Calculated properties

Formula & Symmetry & Case & Functional & Remark & Result \\
\hline
SnV3S6 & No. 193 & - & r2SCAN & - & logarithmic volume derivative of the magnetic moment 3.07; K 51.9 GPa \\
YBO2Se & No. 36 & excess electron self-trapped as a small polaron & r2SCAN & no self-trapped carrier was found & energy gain upon self-trapping 0.00 eV \\
YB2C2 & No. 127 & (101) face, terminated by half a plane of Y over BC & r2SCAN & - & E_surf 1.9 J/m^2 \\
Mg3WO6 & R-3 & interstitial H, in the growth that favours it most & r2SCAN with HSE06 band edges & - & defect formation energy at the valence band maximum (q = +1) -2.27 eV; defect formation energy at the valence band maximum (q = 0) 1.37 eV; defect formation energy at the valence band maximum (q = -1) 5.99 eV \\